Calculated properties

1. SnAlInF₆ [Cm, no. 8]: HSE06 electronic contribution to the dielectric constant 2.98, index of refraction 1.73, linear birefringence 0.068, electronic zero-frequency reflectivity R(0) 0.071, high-frequency polarizability α_∞ 12.8 Å³ per formula unit
2. InLuBa₂Se₅ [Cmc2₁, no. 36]: HSE06 electronic contribution to the dielectric constant 5.90, index of refraction 2.43, linear birefringence 0.083, electronic zero-frequency reflectivity R(0) 0.174, high-frequency polarizability α_∞ 39.0 Å³ per formula unit
3. Mg₁₁Ba₆F₃₄ [P1̄, no. 2]: r2SCAN electronic contribution to the dielectric constant 2.18, ionic contribution to the dielectric constant 6.45, index of refraction 1.48, linear birefringence 0.011, electronic zero-frequency reflectivity R(0) 0.037, high-frequency polarizability α_∞ 45.2 Å³ per formula unit
4. Au₂B₂SeS₃ [C2, no. 5]: r2SCAN (remark: has imaginary modes) electronic contribution to the dielectric constant 9.44, index of refraction 3.07, linear birefringence 0.354, electronic zero-frequency reflectivity R(0) 0.259, high-frequency polarizability α_∞ 23.6 Å³ per formula unit, highest longitudinal-optic (LO) polar mode frequency 663 cm⁻¹
5. Ba3Y4O9 [R32]: HSE06 electronic contribution to the dielectric constant 3.68, index of refraction 1.92, linear birefringence 0.018, electronic zero-frequency reflectivity R(0) 0.099, high-frequency polarizability α_∞ 30.7 Å³ per formula unit